{"compound": "La3Cu4Sb4O2", "space_group": "I4/mmm", "method": "r²SCAN", "mean interband ε2 from 800 to 2500 nm": 13}
{"compound": "BiRh2La", "space_group": "R-3m", "method": "r²SCAN", "mean interband ε2 from 800 to 2500 nm": 16}
{"compound": "Y3Ca3Ge4", "space_group": "Amm2", "method": "r²SCAN", "mean interband ε2 from 800 to 2500 nm": 14}
{"compound": "Sn2CuMgBa", "space_group": "I-4m2", "method": "r²SCAN", "mean interband ε2 from 800 to 2500 nm": 15}
{"compound": "AcPtAl2Ge", "space_group": "I4mm", "method": "r²SCAN", "mean interband ε2 from 800 to 2500 nm": 31}
{"compound": "SnGa2Pd8", "space_group": "Immm", "method": "r²SCAN", "mean interband ε2 from 800 to 2500 nm": 33}
{"compound": "AlPd8Ge2", "space_group": "Immm", "method": "r²SCAN", "mean interband ε2 from 800 to 2500 nm": 36}
{"compound": "Zn4Ca3Si4", "space_group": "Immm", "method": "r²SCAN", "mean interband ε2 from 800 to 2500 nm": 14}
{"compound": "NbRuPd", "space_group": "Cmcm", "method": "r²SCAN", "mean interband ε2 from 800 to 2500 nm": 34}
{"compound": "Mg2NbB6", "space_group": "P6/mmm", "method": "r²SCAN", "mean interband ε2 from 800 to 2500 nm": 7.4}
{"compound": "CoLuGe2", "space_group": "Cmcm", "method": "r²SCAN", "mean interband ε2 from 800 to 2500 nm": 22}
{"compound": "Y4Ge2SeS", "space_group": "P2/m", "method": "r²SCAN", "mean interband ε2 from 800 to 2500 nm": 13}
{"compound": "Co2FeGe", "space_group": "P4/mmm", "method": "r²SCAN", "mean interband ε2 from 800 to 2500 nm": 15}
{"compound": "Al3ZnZr2", "space_group": "P6_3/mmc", "method": "r²SCAN", "mean interband ε2 from 800 to 2500 nm": 34}
{"compound": "SnInNi3S2", "space_group": "R-3m", "method": "r²SCAN", "mean interband ε2 from 800 to 2500 nm": 26}
{"compound": "AuCu3Sc2", "space_group": "P4mm", "method": "r²SCAN", "mean interband ε2 from 800 to 2500 nm": 14}
{"compound": "La3Ge3Br2", "space_group": "C2/m", "method": "r2SCAN+rVV10", "mean interband ε2 from 800 to 2500 nm": 9.4}
{"compound": "LaScAg2Sn2", "space_group": "P3m1", "method": "r²SCAN", "mean interband ε2 from 800 to 2500 nm": 24}
{"compound": "Zn3AgSc4", "space_group": "R-3m", "method": "r²SCAN", "mean interband ε2 from 800 to 2500 nm": 12}